Simulation summary

1. PtSe (space group No. 131): r2SCAN average QTAIM charge of Pt 0.07 e, average QTAIM charge of Se -0.07 e
2. Ca2MnRh2 (space group Immm): r2SCAN average QTAIM charge of Ca 1.32 e, average QTAIM charge of Mn 0.29 e, average QTAIM charge of Rh -1.46 e
3. Cs2CuSbBr6 (space group Fm-3m): r2SCAN+rVV10 average QTAIM charge of Cs 0.86 e, average QTAIM charge of Cu 0.65 e, average QTAIM charge of Sb 1.33 e, average QTAIM charge of Br -0.62 e
4. BaAlF6 (space group No. 166): r2SCAN average QTAIM charge of Ba 1.78 e, average QTAIM charge of F -0.74 e